Calculated properties

Crystal & Space group & Theory & Result \\
\hline
layered hexagonal MgMoN$_{2}$ & - & HSE06 & unit cell volume (8 atoms) 76.00 Å³ \\
Na2Ir2O7 & Imma & r2SCAN & volume of the conventional unit cell (44 atoms) 532.8 Å³ \\
Sc13NbGe7Se7 & R3 & HSE06 & volume of the unit cell (hexagonal axes, 84 atoms) 1727 Å³ \\
CaY$_{2}$O$_{4}$ & Pnma & r2SCAN & unit cell volume (28 atoms) 385.8 Å³; volume per atom 13.78 Å³ \\
Zn6S2Te3Se & P1 & PBEsol & unit cell volume (Z = 1) 285.9 Å³ \\
Ag7Ga2 & P-3m1 & PBEsol+D3(BJ) & cell volume V (9 atoms) 141.9 Å³ \\
ZrTiN$_{2}$ & R$\bar{3}$m & r2SCAN & cell volume V (hexagonal axes) 129.8 Å³; number of atoms in the cell 12 \\
WMoRu$_{2}$ & P4/mmm & PET-OMAD-S (machine-learned potential) & volume of the unit cell 57.78 Å³; number of atoms in the cell 4; volume per atom 14.44 Å³ \\
Sc8Zr2MgZn & I4/mmm & r2SCAN & unit cell volume (24 atoms) 557.2 Å³; volume per atom 23.22 Å³ \\
In4PBi2Sb & P-4m2 & PBEsol & volume of the conventional unit cell 269.1 Å³; number of atoms in the cell 8 \\
Ga$_{2}$S$_{2}$Te & I4$_{1}$md & r2SCAN & unit cell volume (20 atoms) 519.4 Å³; volume per atom 25.97 Å³ \\
AlGaS$_{3}$ & Cc & r2SCAN & volume of the conventional unit cell 438.5 Å³; number of formula units Z 4; volume per atom 21.92 Å³ \\
InSb$_{3}$SeTe$_{5}$ & R3m & r²SCAN+D3(BJ) & unit cell volume (hexagonal axes) 941.4 Å³; number of formula units Z 3 \\
BiSbOS$_{2}$ & P4/nmm & SevenNet-l3i5+D3(BJ) (machine-learned potential) & cell volume 204.7 Å³; number of formula units Z 2; volume per atom 20.46 Å³ \\
sulvanite (Cu$_{3}$VS$_{4}$) & - & PET-MAD-S 1.6 (machine-learned potential) & conventional cell volume (Z = 1) 157.4 Å³ \\
Pb4S3Se & Pmmm & PET-OMat-S (machine-learned potential) & cell volume 222.7 Å³; number of atoms in the cell 8 \\